Computed values

| Compound | Space group | Functional | Conduction-band effective mass [m_0] |
|---|---|---|---|
| ScCu3In2O6 | P-3m1 | GGA-PBEsol | 0.51 |